Simulation summary

crystal & space group & theory & resistivity–mean free path product along the worst axis [×10⁻¹⁶ Ω m²] \\
\hline
tetragonal Zr$_{12}$Zn$_3$Al & P4/mmm, No. 123 & r2SCAN & 16.7 \\